DFT results

Q: What does rVV10 give for TiSn3Te4S4 (P2/m, #10)?
A: The average distance between S and its 3 nearest neighbours is 2.620 Å and the average distance between Te and its 3 nearest neighbours is 2.975 Å.

Q: What does HSE06+D3 give for In2H2SeS (P1, #1) (1 + 1 superlattice)?
A: The average distance between S and its 3 nearest neighbours is 2.537 Å.